Computed values

In experiments on SiO2 (P3221), the bulk modulus is 37 GPa (α-quartz). When α-quartz SiO2 in P3221 is calculated with r²SCAN, the bulk elastic modulus is 38 GPa.